Sr2ScSbO6 in C2/m
functional: r2SCAN meta-GGA
V/N: 13.0 A^3/atom

rhombohedral Y2GeSe in R-3m
functional: r2SCAN+rVV10
centroid of the occupied Se 4p PDOS (EF = 0): -4.06 eV

tetragonal Co2MnHf in P4/mmm
functional: r2SCAN meta-GGA
C11: 290 GPa
C12: 86.4 GPa
C13: 115 GPa
C33: 278 GPa
C44: 117 GPa
C66: 83.0 GPa

a-SiAlPOx (Si:Al:P = 54:31:15)
functional: r2SCAN+rVV10
remark: a learned potential made the glass
isochoric specific heat capacity from harmonic phonons at 100 K: 0.266 kJ/(kg K)
isochoric specific heat capacity from harmonic phonons at 150 K: 0.419 kJ/(kg K)
isochoric specific heat capacity from harmonic phonons at 200 K: 0.548 kJ/(kg K)
isochoric specific heat capacity from harmonic phonons at 250 K: 0.656 kJ/(kg K)
isochoric specific heat capacity from harmonic phonons at 300 K: 0.746 kJ/(kg K)
isochoric specific heat capacity from harmonic phonons at 400 K: 0.882 kJ/(kg K)

triclinic Na4Ge2Se5 in P-1
functional: r2SCAN+rVV10
Pugh's ductility index (B/G): 1.55
longitudinal acoustic velocity: 3.62 km/s
transverse sound velocity: 2.13 km/s
average sound speed v_avg: 2.36 km/s
Debye temperature (ΘD): 242 K
theoretical minimum κL: 0.52 W/m·K

CoSb3(PO4)6 in P1
functional: r2SCAN+U
electric field gradient (EFG) Vzz at cobalt nuclei: 22.9 ×10²¹ V/m²
Co quadrupolar asymmetry parameter ηQ: 0.07
Co quadrupolar coupling magnitude: 232 MHz
highest zero-field quadrupole resonance frequency of the Co nuclei: 49.8 MHz

CuV2F12 in P-1
functional: r2SCAN+rVV10
remark: without LO-TO splitting
highest optical phonon frequency at Γ: 796 cm^-1

orthorhombic InAsS3 in Cmc2_1
functional: r2SCAN+rVV10
a-axis hole mass mh,a: 0.35 m0
hole effective mass along the c axis: 0.84 m0
mh* (∥ b): 14 m0

hexagonal Sn2Al3FeSc3 in P-62m
functional: r2SCAN meta-GGA
DOS at the Fermi level: 0.11 per eV per atom

rhombohedral Pb4Ni3La4 in R3
functional: r2SCAN meta-GGA
n(Pb 6s) per atom summed over filled states: 1.5
centroid of the occupied Pb 6s PDOS (EF = 0): -8.93 eV
n(Pb 6p) per atom summed over filled states: 2.7
centroid of the occupied Pb 6p PDOS (EF = 0): -2.47 eV

rhombohedral Pt2PdSi4 in R-3m
functional: DFT (PBEsol)
formation energy per atom: -0.54 eV per atom

largely disordered Hf3Pt on amorphous Al2O3 with 7 O/nm² between them
functional: r2SCAN with HSE06 band edges
remark: a learned potential made the glass; doubtful
Schottky barrier Φp: 4.867 eV

6H-SiC in P63mc, +0.8% biaxial strain in the (0001) plane
functional: DD-PBE0
calculated minimum direct energy gap: 4.079 eV
lab value: unstrained SiC (3C, F-43m): smallest direct gap = 6.0 eV (298 K)

trigonal GaAg2Mg7 in P3m1
functional: r2SCAN meta-GGA
V/N: 21.4 A^3/atom

Ti5BAs3 in P63/mcm
functional: revTPSS
formation energy per atom: -1.03 eV per atom

cubic HgMg3Te4 in P-43m, Hg-on-Mg antisite defect (Hg_Mg), Δμ at the growth limit of lowest defect ΔHf
functional: r2SCAN+rVV10 with HSE06 band edges
defect formation energy ΔHD,q (q = +2, EF = EV): 0.05 eV
defect formation energy ΔHD,q (q = 0, EF = EV): 0.03 eV